Calculated properties

r²SCAN gives Sc3TaS7 (R-3) a unit-cell volume (hexagonal axes) of 1422 Å³ and a number of atoms in the cell of 66. r²SCAN predicts that NiSi₁₆N₃₁ (R3) has a unit cell volume (hexagonal axes, Z = 3) of 1081 Å³. r2SCAN+rVV10 predicts that SiSeS (P21/c) has a cell volume (12 atoms) of 299.9 Å³. rMS-RPBEl gives Ta2CrRu (Fm-3m) a volume of the conventional unit cell (Z = 4) of 241.7 Å³ and a volume per atom of 15.10 Å³. rev-vdW-DF2 predicts that Ba₂YCu₄O₈ (Y124) has a unit-cell volume (30 atoms) of 404.4 Å³. PBE predicts that KNaBe₂N₂ (Aea2) has a cell volume of 328.3 Å³ and a number of formula units Z of 4. r2SCAN+D4 gives Au3AsTe4 (I-42m) a conventional cell volume (Z = 2) of 484.5 Å³ and a volume per atom of 30.28 Å³. PET-OMat-S (machine-learned potential) gives Na₄Ni₃Pd₃ (Cm) a unit-cell volume (20 atoms) of 385.1 Å³. LDA predicts that Pt2In2Sn (P63/mmc) has a volume of the conventional unit cell (Z = 2) of 204.1 Å³. HSE06 gives TcAs₄ (P1̄) a volume of the unit cell of 190.9 Å³ and a number of atoms in the cell of 10. PBE predicts that Cu has a unit cell volume of 47.51 Å³, a number of atoms in the cell of 4 and a volume per atom of 11.88 Å³. PBEsol gives tetragonal AgInSe₂ a volume of the unit cell (Z = 4) of 436.9 Å³ and a volume per atom of 27.30 Å³. r²SCAN gives KY4Ge5 (Cmcm) a unit cell volume of 973.2 Å³ and a number of atoms in the cell of 40. PBEsol predicts that ZrSi₂O₆ (C222) has a volume of the conventional unit cell (18 atoms) of 308.6 Å³ and a volume per atom of 17.14 Å³. r2SCAN+rVV10 predicts that CrSI (P2₁/m) has a unit cell volume of 153.1 Å³ and a number of atoms in the cell of 6. r²SCAN gives Ni₂NbSi (P3̄m1) a unit cell volume (80 atoms) of 995.2 Å³. HSE06+D3(BJ) gives 3R-NbS₂ (R3m) a unit cell volume (hexagonal axes, 9 atoms) of 162.8 Å³. OFR2 gives ScZrGa (I4mm) a conventional cell volume (Z = 2) of 120.7 Å³ and a volume per atom of 20.11 Å³. r2SCANh predicts that TiTa2W3RuOs2Sn (P4/nmm) has a unit cell volume (Z = 2) of 316.6 Å³ and a volume per atom of 15.83 Å³. rigid-ion Morse (force field) predicts that SiGeO₄ (Pnc2) has a volume of the conventional unit cell (12 atoms) of 109.1 Å³ and a volume per atom of 9.093 Å³. r²SCAN predicts that Ga₂Ge₇ (P3̄m1) has a cell volume V (72 atoms) of 1595 Å³. r2SCAN+U gives BaMoO2F (P4/mmm) a conventional cell volume (5 atoms) of 73.20 Å³. r²SCAN predicts that Hf₂CoPt₅ (Amm2) has a unit-cell volume of 250.9 Å³ and a number of atoms in the cell of 16. PET-OMAD-S (machine-learned potential) gives Sr2IrRh3 (R-3m) a unit cell volume (hexagonal axes) of 331.7 Å³, a number of atoms in the cell of 18 and a volume per atom of 18.43 Å³.